LaMoMnSi2 (I-4m2) by r2SCAN meta-GGA => average interband ε₂ between 800 and 2500 nm 30
TiW$_{2}$ (I4/mmm) by r2SCAN meta-GGA => average interband ε₂ between 800 and 2500 nm 29
La$_{8}$Sb$_{4}$AsSe$_{3}$ (R-3m) by r2SCAN+rVV10 => average interband ε₂ between 800 and 2500 nm 1.5
La2CoIn (P4/mmm) by r2SCAN meta-GGA => average interband ε₂ between 800 and 2500 nm 28
Sr$_{4}$Ag$_{2}$Ga (R-3m) by r2SCAN meta-GGA => average interband ε₂ between 800 and 2500 nm 36
Pt$_{6}$CuZn$_{5}$ (Immm) by r2SCAN meta-GGA => average interband ε₂ between 800 and 2500 nm 18
BaLaRh (R-3m) by r2SCAN+rVV10 => average interband ε₂ between 800 and 2500 nm 26
NbSiTe (P4/nmm) by r2SCAN+rVV10 => average interband ε₂ between 800 and 2500 nm 12
Pt$_{5}$Ge (C2/m) by r2SCAN meta-GGA => average interband ε₂ between 800 and 2500 nm 56
MgPdPt$_{14}$ (P4/mmm) by r2SCAN meta-GGA => average interband ε₂ between 800 and 2500 nm 63
YPtAl$_{3}$ (Pnma) by r2SCAN meta-GGA => average interband ε₂ between 800 and 2500 nm 31
LaIr$_{4}$Ge$_{6}$ (I-42m) by r2SCAN meta-GGA => average interband ε₂ between 800 and 2500 nm 11
Y3Zr7Ir4 (C2/m) by r2SCAN meta-GGA => average interband ε₂ between 800 and 2500 nm 39
SrLaGa4 (Immm) by r2SCAN meta-GGA => average interband ε₂ between 800 and 2500 nm 30
Ba$_{3}$Pd$_{2}$P$_{3}$ (Cmcm) by r2SCAN+rVV10 => average interband ε₂ between 800 and 2500 nm 7.4
BaCuS2 (P4/nmm) by r2SCAN meta-GGA => average interband ε₂ between 800 and 2500 nm 2.6
MgPd$_{6}$Bi (P4/mmm) by r2SCAN meta-GGA => average interband ε₂ between 800 and 2500 nm 38
CaGa$_{2}$Al$_{2}$ (P4/nmm) by r2SCAN meta-GGA => average interband ε₂ between 800 and 2500 nm 20
BaCaPtSi3 (Fmmm) by r2SCAN meta-GGA => average interband ε₂ between 800 and 2500 nm 21
Ta$_{4}$W$_{3}$ (R-3m) by r2SCAN meta-GGA => average interband ε₂ between 800 and 2500 nm 17
VNi$_{4}$Pd$_{3}$ (I4/mmm) by r2SCAN meta-GGA => average interband ε₂ between 800 and 2500 nm 83
Sr$_{2}$MgGeN (P4/mmm) by r2SCAN meta-GGA => average interband ε₂ between 800 and 2500 nm 7.1
La$_{3}$Rh$_{3}$Ga (Cmcm) by r2SCAN meta-GGA => average interband ε₂ between 800 and 2500 nm 42
HfRhPtGa (I-4m2) by r2SCAN meta-GGA => average interband ε₂ between 800 and 2500 nm 29